DFT results

PBEsol predicts that Zr3As in P42/n has a ρ (I ∥ a) at 300 K of 250 μΩ-cm and a c-axis resistivity at 300 K of 200 μΩ-cm. r²SCAN gives Y2Pt2In in P4/mbm a ρ (I ∥ a) at 300 K of 34 μΩ-cm and a c-axis resistivity at 300 K of 34 μΩ-cm.